DFT results

* melt-quenched amorphous Te51Sb18Se17Ge14: DFT (r2SCAN) (remark: a learned potential made the glass) static dielectric constant 27.909
* monoclinic BaPb2V6O18 (C2), +3% shear strain between [001] and [010]: HISS computed band gap 4.7 eV
* MoO3 (I-42d), (001) surface: DFT (r2SCAN) surface ionization energy 8.3 eV [lab value: MoO3 (Pnma): surface ionisation energy = 9.5 eV]
* orthorhombic RaCO3 (radium carbonate) (Pnma): DFT (r2SCAN) formation energy -2.4 eV per atom